DFT results

1. VF4 (vanadium tetrafluoride) (I41md, tetragonal): r2SCAN+U magnetic moment per formula unit 1.0 μB
2. Li2CoGe (F-43m, cubic): r2SCAN meta-GGA magnetic moment per formula unit 0.00 μB